Calculated properties

Within r²SCAN+rVV10, SnP₂O₄F₅ (P4/nnc) is found to have a volume of the conventional unit cell (48 atoms) of 746.4 Å³.
CdCu₂Cl₄ (I4̄2m) was studied in MACE-MPA-0 (machine-learned potential), where its volume of the conventional unit cell (14 atoms) equals 348.8 Å³.
RuTiPb₂O₆ (P4/mmm) was studied in DFT-PBE, where its volume of the conventional unit cell (10 atoms) equals 125.1 Å³.
NiSn2 (Fm-3m) was studied in DFT-PBEsol, where its volume of the conventional unit cell equals 237.7 Å³ and its number of atoms in the cell equals 12.